Simulation summary

compound & symmetry & functional & absorption of a small sphere in water (400 to 700 nm) [μm²/μm³] & absorption of a small sphere in water (700 to 1350 nm) [μm²/μm³] \\
\hline
FePd2Pt2 & I4/mmm & r2SCAN meta-GGA & 13 & 2.8 \\
Ta-W-Ir compound Ta₁₄WIr & #65 & r2SCAN meta-GGA & 14 & 4.9 \\
Y-Pd-Pt-Al compound Y₂Pd₃PtAl₄ & #115 & r2SCAN meta-GGA & 34 & 4.6 \\
scandium silicide Sc₅Si₃ & #193 & r2SCAN meta-GGA & 16 & 4.5 \\
Nb-Ru-Zn compound Nb₆RuZn & #139 & r2SCAN meta-GGA & 11 & 3.3 \\
Ba-Sr-Ag-Bi compound BaSrAg₂Bi₂ & #164 & r2SCAN+rVV10 & 13 & 1.9 \\
tantalum nickel phosphide TaNiP & #11 & r2SCAN meta-GGA & 11 & 5.4 \\
Y-Sc compound Y₅Sc₄ & #139 & r2SCAN meta-GGA & 23 & 6.3 \\
Mg-Pt-Cu compound Mg₄Pt₂Cu & #166 & r2SCAN meta-GGA & 22 & 3.2 \\
Co2TiIn & Fm-3m & r2SCAN meta-GGA & 8.8 & 4.8 \\
La-Mg-Cu-Au compound La₂Mg₄CuAu & #38 & r2SCAN meta-GGA & 21 & 4.5 \\
Mg-Ag-Au compound Mg₈AgAu₂ & #12 & r2SCAN meta-GGA & 10 & 2.1 \\
TiTaSi & Fddd & r2SCAN meta-GGA & 12 & 4.9 \\
hafnium molybdenum phosphide HfMoP & #189 & r2SCAN meta-GGA & 7.2 & 4.0 \\
Sc4SiPTe2 & P2/m & r2SCAN meta-GGA & 14 & 5.1 \\
CrCoGe & P63/mmc & r2SCAN meta-GGA & 15 & 6.1 \\
YLaAsTe & #160 & r2SCAN+rVV10 & 8.4 & 17 \\
Hf4Co3Al16 & P4/mmm & r2SCAN meta-GGA & 13 & 4.3 \\
AgSr₂Ge₂Si & #69 & r2SCAN meta-GGA & 11 & 5.7 \\
Sc4AuGeO & Cmcm & r2SCAN meta-GGA & 18 & 6.0 \\
V2AlC MAX phase & P63/mmc & r2SCAN meta-GGA & 11 & 6.5 \\
La2YTe4 & I-42d & r2SCAN+rVV10 & 5.8 & 5.7 \\
BiSb & Pmma & r2SCAN+rVV10 & 7.4 & 1.7 \\
In₂Cu₂Ni₂ZrHf & #115 & r2SCAN meta-GGA & 13 & 5.6 \\